| formula | space group | functional | result |
|---|---|---|---|
| potassium barium iodide (KBaI3) | R3c | r2SCAN+rVV10 | unit-cell volume (hexagonal axes) 1525 Å³; number of formula units Z 6; volume per atom 50.83 Å³ |
| yttrium rhodium telluride (YRhTe) | F-43m | DFT-LDA | unit-cell volume 260.4 Å³; number of formula units Z 4 |